Crystal & Symmetry & Method & Result \\
\hline
Y$_3$Mg$_3$Pt$_2$Al & No. 189 & DFT (r2SCAN) & N(E$_F$) 0.74 per eV per atom \\
trigonal HfTiSnS6 (hafnium titanium tin sulfide) & P3m1 & B3LYP & theoretical smallest direct gap 1.743 eV \\
SrMgPd4Sn2 & R-3m & DFT-PBEsol & volume 19.6 Å3/atom \\
SrCuSF & P4/nmm & DFT (r2SCAN) & ΔH$_f$ -2.32 eV/atom \\